Calculated properties

Task: estimate the DFT-r2SCAN result for Cs2CdPdF6 [I4/mmm, no. 139].
Answer: total magnetic moment per atom 0.00 μ_B/atom